First-principles data

We ran r²SCAN+rVV10 on Rb3AsBr6 (P21/c) and found that its Br 4p-band center vs. VBM (occupied states) is -1.27 eV.

When strontium orthogermanate (I4/mmm) is calculated with r2SCAN, the mass density is 5.70 g/cm3 and the cohesive energy is 5.36 eV per atom.

We ran GW (G0W0@r²SCAN) on NaErSe<sub>2</sub> (R-3m) (remark: 4f levels left out) and found that its theoretical electronic band gap is 3.49 eV.

We ran r²SCAN+rVV10 on BaCuP (Cmcm) and found that its CIE L* is 60, its CIE a* is 8, its yellowness (b*) is 1 and its CIELAB chroma C* is 8.

We ran r2SCAN on K<sub>3</sub>BaAc<sub>2</sub>O<sub>6</sub> (C2/m) and found that its average Bader charge of K is 0.82 e, its average Bader charge of Ba is 1.50 e, its average Bader charge of Ac is 2.18 e and its average Bader charge of O is -1.38 e.

We ran r2SCAN on AgAsSeS (Pm) and found that its Ag 4d partial density of states at the Fermi level per eV per Ag atom is 0.004, its As 4s partial density of states at the Fermi level per eV per As atom is 0.002, its As 4p partial density of states at the Fermi level per eV per As atom is 0.006, its Se 4p partial density of states at the Fermi level per eV per Se atom is 0.007 and its S 3p partial density of states at the Fermi level per eV per S atom is 0.010.

We ran vdW-DF2 on BaCu (R-3m) (remark: doubtful) and found that its mean Fermi speed is 4.155 10⁵ m/s.

When Sc<sub>4</sub>Ni<sub>3</sub>Ga (R-3m) is calculated with r2SCAN, the unscreened intraband plasma energy is 4.36 eV, the lowest principal unscreened plasma frequency is 4.00 eV, the energy of the lowest plasmon mode is 13.77 eV, the α<sub>s</sub> (opaque sample) is 43 %, the daylight transmittance of a 10 nm film is 41 % and the hyperbolic bandwidth is 0.00 eV.

We ran r2SCAN on calcium thiocyanate (C2/c) and found that its number of 2p electrons per carbon atom in filled states is 2.1, its C 2p-band center vs. VBM (occupied states) is -4.27 eV, its number of 2p electrons per nitrogen atom in filled states is 3.8, its N 2p-band center vs. VBM (occupied states) is -3.63 eV, its number of 3p electrons per sulfur atom in filled states is 4.3 and its S 3p-band center vs. VBM (occupied states) is -2.22 eV.

When Ga2GeO5 (Cmcm) is calculated with HSE06, the theoretical electronic band gap is 4.55 eV.

When Ba<sub>2</sub>(H<sub>2</sub>PO<sub>3</sub>)<sub>2</sub>(C<sub>2</sub>O<sub>4</sub>) (C2/c) is calculated with r²SCAN+rVV10 and r²SCAN, the strongest infrared line wavenumber is 2891 cm⁻¹, the integrated IR intensity (strongest peak) is 4348 km/mol, the total IR intensity is 15382 km/mol and the maximum polar LO phonon wavenumber is 2960 cm⁻¹.

When migration of the B interstitial in β-silicon nitride (-1 charge state) is calculated with r2SCAN, the [0 0 1] migration barrier is 0.86 eV and the upper bound on the 3D migration barrier is 1.78 eV.

We ran r²SCAN+U on UNa3F8 (I4/mmm) and found that its magnetisation μ<sub>0M</sub> is 0.074 T.

We ran SevenNet-l3i5 (machine-learned potential) on Hf2N2O (C2/m) and found that its frequency of the lowest Γ-point optical mode (negative values denote imaginary frequencies) is 83.75 cm⁻¹.

When Ag4WO5 (I4) is calculated with HSE06, the theoretical direct gap E<sub>g</sub>^dir is 2.54 eV, the theoretical band gap including spin-orbit coupling is 2.52 eV, the mass density is 7.28 g/cm3 and the energy relative to competing phases is 14 meV atom⁻¹.

When NiRuIrPt (P4mm) is calculated with r2SCAN, the mean ε2 over 800–2500 nm (interband only, no Drude term) is 102.

When AgSnCl<sub>3</sub> (P1) is calculated with MACE-MPA-0 (machine-learned potential), the ΔH<sub>f</sub> is -0.91 eV per atom.

When NbVO<sub>5</sub> (P2<sub>1</sub>/c) is calculated with r2SCAN, the average Bader charge of Nb is 2.96 e, the average Bader charge of V is 2.32 e and the average Bader charge of O is -1.06 e.

We ran r2SCAN on RaBeH<sub>4</sub> (Ama2) and found that its energy above the hull (EAH) is 0.0 meV atom⁻¹, its cohesive energy is 2.85 eV per atom, its mass density is 4.56 g/cm3 and its formation energy per atom including spin-orbit coupling is -0.418 eV per atom.

When a tetragonal AlGaAs<sub>2</sub>(100) [zincblende (110)]/cubic CeO<sub>2</sub>(110) junction is calculated with r²SCAN+rVV10, the work of separation per unit area is 1.94 J/m², the minimum interfacial distance is 1.77 Å and the interfacial dipole is 1.76 eV.

We ran r2SCAN on YTaRu2 (Fm-3m) and found that its modulus of elasticity in shear is 76.7 GPa, its elastic modulus is 203 GPa, its Poisson's coefficient ν is 0.32, its mass density is 11.4 g/cm3, its incompressibility K is 190 GPa and its elastic anisotropy index Aᵁ is 0.94.

When KH<sub>4</sub>WNS<sub>4</sub> (I-4) is calculated with optPBE-vdW, the Hill shear modulus is 3.44 GPa, the Hill-averaged Young's modulus is 9.49 GPa, the C11 is 16.30 GPa, the C12 is 10.65 GPa and the C13 is 9.44 GPa.

When Ni<sub>3</sub>Ge (I4/mmm) is calculated with r2SCAN, the main component V<sub>zz</sub> of the EFG tensor at Ge is -0.64 ×10²¹ V/m², the asymmetry parameter of the electric field gradient at Ge is 0.00, the absolute value of the nuclear quadrupole coupling constant of germanium is 3.05 MHz and the Ge NQR frequency ν<sub>NQR</sub> (highest line) is 0.509 MHz.

We ran r²SCAN+D3(BJ) on Sb2SSeTe (P2_1/m) (+3% (010) biaxial strain) (remark: doubtful) and found that its maximum distance from Sb to its first-shell neighbors is 3.342 Å.

When PbIn2I8 (C2/m) is calculated with r²SCAN+rVV10, the electron density-of-states effective mass is 0.75 m_0, the effective density of states in the conduction band at room temperature is 1.6e+19 cm^-3, the ΔE to next CB is 0.34 eV, the hole effective mass is 1.7 m_0, the hole DOS mass m<sub>dh</sub> is 2.6 m_0 and the valence-band effective DOS at room temperature is 1.1e+20 cm^-3.

We ran r2SCAN on RhAgZn<sub>4</sub> (C2/m) and found that its wavelength of the reflectance dip is 460 nm and its reflectance at the dip is 50 %.

We ran r²SCAN+rVV10 shifted to the HSE06 gap on C<sub>30</sub>H<sub>32</sub>N<sub>2</sub>O<sub>8</sub> (P-1) and found that its energy at which direct absorption first reaches 1 per micrometre is 3.08 eV, its theoretical energy difference ΔE (absorption onset minus band gap) is 0.02 eV, its energy at which direct absorption first reaches 10 per micrometre is 3.08 eV, its α<sub>direct</sub> at λ = 589 nm is 0.00 per μm and its ideal solar conversion efficiency of a 0.5 micron thick PV cell without phonon-assisted absorption is 2.0 %.

We ran r²SCAN with HSE06 band edges on Mg-site Fe (FeMg) in Mg<sub>2</sub>InPN<sub>4</sub> (Pmn2<sub>1</sub>) and found that its FWHM at room temperature of the luminescence from hole capture by a centre of charge 0 is 0.49 eV.

When Zr2NiPtCu2In2 (P-4m2) is calculated with r2SCAN, the Zr 4d partial density of states at the Fermi level per eV per Zr atom is 0.67, the Ni 3d partial density of states at the Fermi level per eV per Ni atom is 0.34, the Pt 5d partial density of states at the Fermi level per eV per Pt atom is 0.18, the Cu 3d partial density of states at the Fermi level per eV per Cu atom is 0.13, the In 5s partial density of states at the Fermi level per eV per In atom is 0.010 and the In 5p partial density of states at the Fermi level per eV per In atom is 0.22.

When Mg<sub>4</sub>ZnSSe<sub>4</sub> (R3m) is calculated with PBEsol, the frequency of the lowest Γ-point optical mode (negative values denote imaginary frequencies) is 31.78 cm⁻¹, the average ε<sub>∞</sub> is 5.124 and the direction-averaged n(0) is 2.264.

We ran r²SCAN with HSE06 band edges on O-site F (FO) in Ba<sub>3</sub>SrZn<sub>2</sub>W<sub>2</sub>O<sub>12</sub> (R3m) (9b lattice site, (x, y, z) = (0.17, 0.83, 0.58), growth limit where this defect forms most easily) (remark: further charges may be stable) and found that its E<sub>form</sub> at the VBM (q = +1) is -2.49 eV and its E<sub>form</sub> at the VBM (q = 0) is 1.18 eV.

When LiSn<sub>2</sub>I<sub>5</sub> (C2) is calculated with PBEsol, the theoretical electronic band gap is 1.04 eV.